First-principles data

r2SCAN+D3(BJ) run on tetragonal CaMgLa4Zn6 (space group I4/mmm, No. 139) finished: cell volume = 575.9 Å³, number of atoms in the cell = 24
DFT (r2SCAN) run on cubic Zr6SnPb (space group Pm-3, No. 200) finished: volume of the unit cell = 181.2 Å³, number of formula units Z = 1